At the DFT (r2SCAN) level, cubic Ta4Ni2N in Fd-3m shows a ⟨V_Bader⟩(Ta) of 14.8 Å^3, a ⟨V_Bader⟩(Ni) of 13.6 Å^3 and a ⟨V_Bader⟩(N) of 9.8 Å^3. According to hybrid DFT (HSE06), triclinic SrCaTi4O10 in P1 (-2% biaxial strain in the (100) plane) has a mean atomic volume of 12.7 Å3/atom.